Calculated properties

Compound	Symmetry	Theory	Result
Rb3Ca(AsO4)2	C2/m, No. 12	r²SCAN	mean Bader charge (Rb) 0.87 e; mean Bader charge (Ca) 1.66 e; mean Bader charge (As) 2.78 e; mean Bader charge (O) -1.23 e
LuNiSi3	Cmmm, No. 65	r²SCAN	mean Bader charge (Lu) 1.64 e; mean Bader charge (Ni) -1.12 e; mean Bader charge (Si) -0.17 e
Ba2CuGa2	C2/m	r²SCAN	mean Bader charge (Ba) 1.07 e; mean Bader charge (Cu) -0.55 e; mean Bader charge (Ga) -0.79 e
Ni2GaP	P21/c	r²SCAN	mean Bader charge (Ni) -0.05 e; mean Bader charge (Ga) 0.42 e; mean Bader charge (P) -0.32 e